Computed values

## triclinic WPt in P-1
r2SCAN meta-GGA results
electron-phonon coupling parameter: 0.388
electronic MFP λe (T = 300 K): 7.322 nm

## orthorhombic Ru2NiAl3 in Cmmm
DFT (PBEsol) results
electron-phonon coupling parameter: 0.116
electronic MFP λe (T = 300 K): 29.65 nm